DFT results

With r2SCAN, we obtain for monoclinic Y-Pd-Ag compound Y$_{8}$PdAg$_{2}$ (C2/m, #12) a plasma frequency of 1.83 eV, a rms Fermi velocity of 2.06 ×10⁵ m/s, a resistivity times mean free path of 32.3 ×10⁻¹⁶ Ω m², a lowest plasma frequency of 1.67 eV, a highest plasma frequency of 2.09 eV and a resistivity times mean free path along best axis of 26.9 ×10⁻¹⁶ Ω m².